Computed values

1. fourfold F beside Sn and Al in Y2O3 at Δμ(O) = −4 eV: VASP (PBEsol, Makov-Payne) first-electron lattice relaxation energy E<sub>rel</sub> 1.56 eV, vertical excitation energy of the first trapped electron to the conduction band edge 2.92 eV, U_eff -1.11 eV
2. vacancy on a four-coordinated site in ZrO<sub>2</sub> for Δμ(O) = −2 eV: HSE06 first-electron lattice relaxation energy E<sub>rel</sub> 1.18 eV, vertical excitation energy of the first trapped electron to the conduction band edge 3.24 eV, E<sub>bind</sub> 0.000 eV